First-principles data

[BEEF-vdW] Mg-Sn compound Mg7Sn (#187): cell volume V (Z = 1) = 184.9 Å³
[r2SCAN+D3(BJ)] S5SeTaTi2 (#156): cell volume V (Z = 1) = 177.0 Å³, volume per atom = 19.67 Å³
[r²SCAN] LaCr2C2 (I4/mmm): cell volume V = 132.0 Å³, number of formula units Z = 2
[SevenNet-0 (machine-learned potential)] O11Sb2SrTa2 (#8): cell volume V (Z = 2) = 512.0 Å³
[MACE-MPA-0 (machine-learned potential)] CCo6In2N (#225): cell volume V = 450.2 Å³, number of formula units Z = 4
[HSE06] Mg-Co-Cu compound Mg3Co2Cu (#65): cell volume V (Z = 2) = 166.7 Å³
[r²SCAN] Cu2P8SiSn3Zn2 (#5): cell volume V = 666.8 Å³, number of atoms in the cell = 32, volume per atom = 20.84 Å³
[PBE+D3(BJ)] As2S3 (R-3m): cell volume V (hexagonal axes) = 297.0 Å³, number of atoms in the cell = 15, volume per atom = 19.80 Å³